Calculated properties

formula  space group  functional  result
TiFeCsO4  C2  r2SCAN+U  unit cell volume 536.5 Å³; number of formula units Z 4
Al8CuCo6Pt  Pmmm  SevenNet-l3i5 (machine-learned potential)  unit-cell volume 195.6 Å³; number of atoms in the cell 16; volume per atom 12.23 Å³
Be3CdHgSe5  C2221  r2SCAN meta-GGA  cell volume 851.2 Å³; number of atoms in the cell 40; volume per atom 21.28 Å³
Li2SiSe3  Imm2  HSE06 hybrid DFT  cell volume 272.1 Å³; number of atoms in the cell 12; volume per atom 22.68 Å³
Bi2ZnO4  P21/c  r2SCAN+rVV10  conventional cell volume (28 atoms) 421.1 Å³; volume per atom 15.04 Å³
ScYGe2  Amm2  DFT (PBEsol)  unit cell volume (Z = 2) 163.1 Å³
Sn2Pd6Si  P-62m  r2SCAN meta-GGA  conventional cell volume (Z = 1) 144.8 Å³; volume per atom 16.09 Å³
PuSb  Pm-3m  r2SCAN meta-GGA  unit cell volume 54.51 Å³; number of formula units Z 1; volume per atom 27.26 Å³
oldhamite (CaS)  -  DFT-LDA  cell volume V 172.1 Å³; number of formula units Z 4
Cd3Zn2SeTe4  Cm  DFT (PBEsol)  unit cell volume 602.1 Å³; number of formula units Z 2
SnCuSc  F-43m  DFT (PBEsol)  cell volume (12 atoms) 232.7 Å³
rock-salt ZrN  Fm-3m  PET-MAD-S 1.6 (machine-learned potential)  conventional cell volume 97.31 Å³; number of formula units Z 4; volume per atom 12.16 Å³
MoMnBa2O6  Fm-3m  DFT (PBEsol)  unit cell volume (Z = 4) 512.8 Å³
CuScMgTe3  P21/m  PET-OMat-S (machine-learned potential)  unit cell volume 308.7 Å³; number of atoms in the cell 12
Al3Co2Ce  P6/mmm  DFT-LDA  unit cell volume 90.68 Å³; number of atoms in the cell 6; volume per atom 15.11 Å³
Hf2Nb2N3  Imm2  MACE-MPA-0 (machine-learned potential)  unit cell volume (Z = 2) 177.3 Å³